DFT results

Crystal; Symmetry; Theory; Remark; Result
Pb2HgO2Cl2; C2/m; HSEsol; -; "conventional cell volume 301.1 Å³; number of atoms in the cell 14"
zinc-blende InP; F-43m; MS2; -; "conventional cell volume 205.0 Å³; number of formula units Z 4"
Ac2SH4; R-3m; DFT-LDA; -; conventional cell volume (hexagonal axes, 21 atoms) 329.4 Å³
intermetallic YbPd2Pb2; I4/mmm; PET-OMat-S (machine-learned potential); doubtful: it relaxed to a cell whose proportions differ from the given one's by over 8%; "conventional cell volume 244.2 Å³; number of atoms in the cell 10"
platinum zinc antimonide (Pt6ZnSb); Fm-3m; r2SCAN meta-GGA; -; conventional cell volume (32 atoms) 500.5 Å³
barium arsenide (Ba5As3); P63/mcm; r2SCAN meta-GGA; -; conventional cell volume (16 atoms) 606.8 Å³
lithium bismuthate; R-3; r2SCAN+rVV10; -; "conventional cell volume (hexagonal axes) 365.7 Å³; number of atoms in the cell 30"
copper zinc germanium sulfide; Ama2; r2SCAN meta-GGA; -; conventional cell volume (Z = 4) 603.6 Å³
HZO; I41/a; DFT (PBE); -; "conventional cell volume (24 atoms) 273.2 Å³; volume per atom 11.38 Å³"
intermetallic LuPtSn; P-62m; r2SCAN+rVV10; -; conventional cell volume (9 atoms) 184.8 Å³
cesium rubidium telluride (Cs3RbTe6); Pm; r2SCAN meta-GGA; -; "conventional cell volume 450.1 Å³; number of formula units Z 1; volume per atom 45.01 Å³"
Cs4Pb2Cl4IBr3; Amm2; r2SCAN meta-GGA; -; "conventional cell volume 1183 Å³; number of formula units Z 2"
Ac2HfN2Te2; I4/mmm; SevenNet-0 (machine-learned potential); -; "conventional cell volume 326.9 Å³; number of atoms in the cell 14"
intermetallic Dy5Ga2Sn9; Immm; r2SCAN meta-GGA; -; "conventional cell volume 800.0 Å³; number of atoms in the cell 32; volume per atom 25.00 Å³"
high-temperature germanium disulfide; -; OFR2; -; "conventional cell volume 1305 Å³; number of atoms in the cell 48"
KCa2AtO6; R3; r2SCAN meta-GGA; -; "conventional cell volume (hexagonal axes, 30 atoms) 473.1 Å³; volume per atom 15.77 Å³"
CsCl-type ZrRu; -; AM05; -; "conventional cell volume 33.66 Å³; number of atoms in the cell 2; volume per atom 16.83 Å³"
Al2In2AsSb3; C2; OFR2; -; conventional cell volume (16 atoms) 477.3 Å³
ScInSb2Te6; Imm2; SevenNet-l3i5 (machine-learned potential); -; conventional cell volume (Z = 2) 648.8 Å³
scandium indium aluminum nitride (ScIn3Al2N6); P3m1; DFT (PBEsol); -; "conventional cell volume (12 atoms) 162.9 Å³; volume per atom 13.57 Å³"
mercury zinc sulfide (Hg3Zn5S8); P3m1; DFT (PBEsol); -; "conventional cell volume 341.7 Å³; number of atoms in the cell 16"
MnNi5Zn6; Immm; DFT (PBEsol); -; "conventional cell volume (Z = 2) 281.8 Å³; volume per atom 11.74 Å³"
Sn2CSi; P-6m2; DFT (PBEsol); -; "conventional cell volume (8 atoms) 169.6 Å³; volume per atom 21.20 Å³"
potassium lithium gallium sulfide (KLiGa2S4); I-4; r2SCAN meta-GGA; -; "conventional cell volume (16 atoms) 365.9 Å³; volume per atom 22.87 Å³"
In3Au5O4; C2/m; DFT (PBEsol); -; "conventional cell volume (24 atoms) 457.0 Å³; volume per atom 19.04 Å³"
CsCl-type CoSi; Pm-3m; DFT (PBE); -; "conventional cell volume 21.58 Å³; number of formula units Z 1; volume per atom 10.79 Å³"
intermetallic Co2Ni3In; Cm; r2SCAN meta-GGA; -; "conventional cell volume (144 atoms) 1824 Å³; volume per atom 12.67 Å³"
gallium yttrium nitride (GaY3N4); P3m1; revPBE; -; conventional cell volume (8 atoms) 135.9 Å³
intermetallic MgIn3Sn2; Cmmm; SevenNet-l3i5 (machine-learned potential); doubtful: it relaxed to a cell whose proportions differ from the given one's by over 8%; conventional cell volume (12 atoms) 315.1 Å³
intermetallic Eu4Zn7CuGa8; I-42m; PET-OMat-S (machine-learned potential); not the ground state; conventional cell volume (40 atoms) 791.8 Å³
barium strontium oxide (Ba3SrO4); Cmmm; MS0; -; conventional cell volume (16 atoms) 324.9 Å³
SbIr7; Fm-3m; HSE06 hybrid DFT; -; "conventional cell volume 466.8 Å³; number of atoms in the cell 32; volume per atom 14.59 Å³"